DFT results

a Bi(0001) coating on V-terminated V₂AlC(0001) was studied in r²SCAN+rVV10, where its reversible work per unit area to separate the interface into two free surfaces equals 1.73 J m⁻², its Young's contact angle equals 0 degrees and its interface distance d_int equals 2.46 Å.
Within r2SCAN, ZrCo₃Ga₂ (space group P3̄m1, no. 164) is found to have a Zr 4d projected DOS at the Fermi level (states/eV per Zr atom) of 0.24, a Co 3d projected DOS at the Fermi level (states/eV per Co atom) of 0.32, a Ga 4s projected DOS at the Fermi level (states/eV per Ga atom) of 0.017 and a Ga 4p projected DOS at the Fermi level (states/eV per Ga atom) of 0.14.
HfSn3O5 (space group Pca21) was studied in r²SCAN+rVV10, where its mass density equals 6.99 g/cm³ and its E_coh equals 5.70 eV atom⁻¹.
Pt₂AgIn₂ (space group P4/mbm, no. 127) was studied in r2SCAN, where its first-neighbor distance r(Pt–In) equals 2.69 Å and its first-neighbor distance r(Pt–Ag) equals 2.91 Å.